Simulation summary

With a learned potential, quasi-harmonic to first order, at constant pressure, without any electrons' part, on a structure that the potential relaxed and DFT didn't, we obtain for Al38 Mg1 Sb40 Si1 in P-42m a heat capacity at constant pressure at 300 K by a learned potential of 1816 J/(mol K).
With a learned potential, quasi-harmonic to first order, at constant pressure, on a structure that the potential relaxed and DFT didn't, we obtain for calcite-type AlBO3 a heat capacity at constant pressure at 300 K by a learned potential of 69.0 J/(mol K).